DFT results

Calculations on chalcopyrite lithium indium diselenide with DFT-PBE yield a calculated density of 4.29 g cm⁻³, a signed distance to the hull of all other phases (positive above) of -72 meV atom⁻¹ and an atomisation energy per atom of 3.17 eV atom⁻¹. In the lab, LiInSe2 (orthorhombic, Pna21) shows a density of 4.47 g/cm³.

Calculations on As2Mg2Mn in P-3m1, no. 164 with r²SCAN+rVV10 yield a calculated density of 4.10 g cm⁻³, a signed distance to the hull of all other phases (positive above) of 105 meV atom⁻¹ and an atomisation energy per atom of 3.20 eV atom⁻¹.

With DFT (r2SCAN), we obtain for B2C3Ni2Sc2 in I4/mmm, no. 139 a calculated density of 4.72 g cm⁻³, an atomisation energy per atom of 6.26 eV atom⁻¹ and a density of states at the Fermi energy of 0.45 per eV per atom.

Calculations on H2O2Sn in Fdd2, no. 43 with r²SCAN+rVV10 yield a calculated density of 4.28 g cm⁻³.

With DFT (r2SCAN), we obtain for O6Ta3Zr in R-3, no. 148 a calculated density of 8.67 g cm⁻³, a signed distance to the hull of all other phases (positive above) of 3 meV atom⁻¹ and an atomisation energy per atom of 7.53 eV atom⁻¹.

Calculations on Mg8O8S3 in P-4, no. 81 with r²SCAN+rVV10 yield a calculated density of 3.15 g cm⁻³ and an atomisation energy per atom of 4.93 eV atom⁻¹.

Calculations on tantalum tetraboride (TaB4) in Cmcm, no. 63 with DFT (r2SCAN) yield a calculated density of 9.05 g cm⁻³, a signed distance to the hull of all other phases (positive above) of 153 meV atom⁻¹, an atomisation energy per atom of 6.87 eV atom⁻¹ and a density of states at the Fermi energy of 0.21 per eV per atom.

With DFT-PBE, we obtain for AlZrTaO6 in Fdd2 a calculated density of 5.76 g cm⁻³, a signed distance to the hull of all other phases (positive above) of 49 meV atom⁻¹ and an atomisation energy per atom of 7.10 eV atom⁻¹.

With DFT (r2SCAN), we obtain for NiO6W2 in P42/mnm, no. 136 a calculated density of 9.03 g cm⁻³.

With r²SCAN+rVV10, we obtain for antimony selenobromide (SbSeBr) in P3m1, no. 156 a calculated density of 5.21 g cm⁻³, a signed distance to the hull of all other phases (positive above) of 44 meV atom⁻¹ and an atomisation energy per atom of 2.78 eV atom⁻¹. Measurements on SbSeBr (Pnma) find a density of 5.57 g/cm³ (298 K, X-ray).

With r²SCAN+rVV10, we obtain for BiF8Rh in P-1, no. 2 a calculated density of 5.61 g cm⁻³, a signed distance to the hull of all other phases (positive above) of 100 meV atom⁻¹ and an atomisation energy per atom of 3.45 eV atom⁻¹.

With DFT (r2SCAN), we obtain for Na3Sn in Pm-3m, no. 221 a calculated density of 2.72 g cm⁻³, an atomisation energy per atom of 1.72 eV atom⁻¹ and a density of states at the Fermi energy of 0.574 per eV per atom.